DFT results

When GdSiO [C2/m] (+2% uniaxial strain along [11-20]) is calculated with hybrid DFT (HSE06), the volume is 18.0 Å^3/atom.